DFT results

HSE predicts that sodium orthoniobate in C2/m, No. 12 has a 300 K lattice thermal conductivity (LTC) along a from the Peierls–Boltzmann equation using HSE06 of 1.74 W/m-K, a bb component of the lattice thermal conductivity tensor at 300 K (BTE with HSE06 force constants) of 1.36 W/m-K, a κL along c at 300 K (HSE06, phonon BTE) of 1.76 W/m-K, a phonon MFP at 50% of cumulative κL at 300 K from the HSE06 Boltzmann transport equation of 13.8 nm, an orientation-averaged phonon thermal conductivity at 300 K excluding phonon-isotope scattering (BTE with the HSE06 hybrid functional) of 1.59 W/m-K and a four-phonon scattering rate normalized to the total rate for heat-carrying phonons at 300 K (BTE at the HSE06 level) of 17.7 %.
HSE predicts that BeCdGe2P4 in I-4, No. 82 has a 300 K lattice thermal conductivity (LTC) along a from the Peierls–Boltzmann equation using HSE06 of 22.85 W/m-K, a bb component of the lattice thermal conductivity tensor at 300 K (BTE with HSE06 force constants) of 22.85 W/m-K, a κL along c at 300 K (HSE06, phonon BTE) of 19.47 W/m-K, a phonon MFP at 50% of cumulative κL at 300 K from the HSE06 Boltzmann transport equation of 415.6 nm, an orientation-averaged phonon thermal conductivity at 300 K excluding phonon-isotope scattering (BTE with the HSE06 hybrid functional) of 23.62 W/m-K and a four-phonon scattering rate normalized to the total rate for heat-carrying phonons at 300 K (BTE at the HSE06 level) of 6.5 %.
HSE06+D3 gives AlSiTe in R-3m a 300 K lattice thermal conductivity (LTC) along a from the Peierls–Boltzmann equation using HSE06 of 30.57 W/m-K, a bb component of the lattice thermal conductivity tensor at 300 K (BTE with HSE06 force constants) of 30.57 W/m-K, a κL along c at 300 K (HSE06, phonon BTE) of 3.78 W/m-K, a four-phonon scattering rate normalized to the total rate for heat-carrying phonons at 300 K (BTE at the HSE06 level) of 9.9 %, a lattice thermal conductivity along the most conductive direction at 300 K from the Boltzmann transport equation with HSE06 of 30.57 W/m-K and a phonon MFP at 50% of cumulative κL at 300 K from the HSE06 Boltzmann transport equation of 83.9 nm.